First-principles data

crystal & space group & method & result \\
\hline
monoclinic Ga$_{8}$Au$_{3}$Ca$_{3}$ & C2/m, #12 & r2SCAN & Fermi-level DOS projected onto Ca 3d orbitals (per eV per Ca atom) 0.25; Fermi-level DOS projected onto Au 5d orbitals (per eV per Au atom) 0.080; Fermi-level DOS projected onto Ga 4s orbitals (per eV per Ga atom) 0.055; Fermi-level DOS projected onto Ga 4p orbitals (per eV per Ga atom) 0.25 \\
monoclinic PaMnSeS$_{2}$ & P2$_{1}$/m, #11 & r2SCAN & n(Mn 3d) per atom summed over filled states 5.3; occupied Mn 3d band center relative to the valence band maximum -3.71 eV; n(Pa 6d) per atom summed over filled states 2.5; n(Pa 5f) per atom summed over filled states 1.7; occupied Pa 5f band center relative to the valence band maximum -1.60 eV; n(Se 4p) per atom summed over filled states 4.6 \\